crystal  symmetry  system  method  remark  result  experiment
KCuO$_2$ (potassium cuprate(III))  Pmmm  (010) surface  r²SCAN+U  -  surface energy 0.26 J/m2  -
Cu2ZrTe2Se  C2/m  electrons  r²SCAN + SOC  The undoped crystal's own electrons and holes change the coefficient by 10 μV/K or more up to 10¹⁸ per cm³ at 300 K, up to 10¹⁹ at 600 K and up to 10²⁰ at 900 K, and the second set's often at heavier doping and lower temperature too. Those values, of which some even have their sign reversed, hang on the gap, and on giving electrons and holes the same relaxation time. r2SCAN usually makes a gap too narrow. HSE06 gives these bands a gap of 0.60 eV  Seebeck coefficient at 900 K (doping 1e+18 per cm³) 53 μV/K; Seebeck coefficient at 900 K (doping 1e+20 per cm³) -200 μV/K; Seebeck coefficient at 900 K (doping 1e+21 per cm³) -79 μV/K  -
fcc Ir  Fm-3m  -1.6% biaxial strain in the (111) plane  LDA  -  calculated band gap 0.00 eV  unstrained Ir (fcc, Fm-3m): band gap 0 eV (a metal, no gap)
Cm$_4$Se$_7$S  P1  -  r2SCAN  -  electron density of states mass 0.44 m_e; effective density of conduction states at 300 K 7.3e+18 per cm³; distance to the next conduction band of its spin 0.29 eV; hole mass 0.24 m_e; hole density of states mass 1.4 m_e; effective density of valence states at 300 K 4.2e+19 per cm³  -